* KTiS<sub>2</sub> (R-3m): PBEsol unit-cell volume (hexagonal axes) 236.9 Å³, number of atoms in the cell 12, volume per atom 19.74 Å³
* RbPbSnTe<sub>2</sub>Cl (Pmn2<sub>1</sub>): HSE06 unit-cell volume 844.1 Å³, number of formula units Z 4
* Hf<sub>2</sub>NiAl<sub>3</sub> (R-3m): r²SCAN unit-cell volume (hexagonal axes, Z = 3) 289.6 Å³, volume per atom 16.09 Å³
* arsenic trifluoride (AsF<sub>3</sub>) (Pna2<sub>1</sub>): r²SCAN+rVV10 unit-cell volume 240.2 Å³, number of atoms in the cell 16